First-principles data

Pd7 Si4 Y3 (space group C2/m) was studied in r2SCAN, where its E$_f$ equals -0.95 eV atom⁻¹.
O8 Ra1 Tc2 (space group C2/m) was studied in r2SCAN, where its effective mass of electrons equals 4.10 m_e.
Within r²SCAN shifted to the HSE06 gap, Cu1 O9 P2 Zn3 (space group C2/m) is found to have a n at 589 nm along the indicatrix axis 45° from the crystallographic c axis of 1.73, a refractive index along the b axis at 589 nm of 1.80 and a refractive index at 589 nm in a direction 16° from the a axis of 1.80.
B2 Ru1 Ti2 (space group P4/mbm) was studied in LDA, where its DOS near E$_F$ (about ±0.2 eV) equals 0.218 states/eV per atom.
Within r2SCAN, Ga and Lu on each other's sites in Lu$_3$Ga$_5$O$_{12}$ garnet (charge: 0) is found to have a swap energy ΔE$_{swap}$ for two nearby atoms of 2.57 eV.
Within diffusion Monte Carlo on cohesion (with LDA's fixed nodes), S7 Se1 (space group P1) is found to have a diffusion Monte Carlo cohesive energy of 2.81 eV atom⁻¹.
Within r2SCAN, Mn1 Pd1 Sb2 Ti2 (space group R3m) is found to have a main component V$_{zz}$ of the EFG tensor at Mn of 0.28 ×10²¹ V/m², an asymmetry parameter of the electric field gradient at Mn of 0.00, an absolute value of the nuclear quadrupole coupling constant of manganese of 2.25 MHz, a highest Mn NQR frequency of 0.676 MHz, a main component V$_{zz}$ of the EFG tensor at Pd of -2.18 ×10²¹ V/m² and an asymmetry parameter of the electric field gradient at Pd of 0.00.
Within r²SCAN+rVV10, Ca1 S4 Sb2 (space group C2) is found to have an electron effective mass for density of states calculations of 2.5 m_e, an effective density of states in the conduction band at 300 K of 9.8e+19 cm^-3, an energy separation to the next conduction band of 0.35 eV, a hole effective mass of 1.1 m_e, a m$_{dh}$* of 2.0 m_e and an effective density of states at the valence band edge at 300 K of 7.1e+19 cm^-3.